With r2SCAN, we obtain for amorphous Hf60Y32La8 oxide (remark: a learned potential made the glass) a static dielectric constant of 20.665.
With r2SCAN+rVV10, we obtain for Cs3SiTe3 [C2/m, #12] a field gradient Vzz (Si) of -2.01 ×10²¹ V/m² and a field gradient's asymmetry (Si) of 0.02.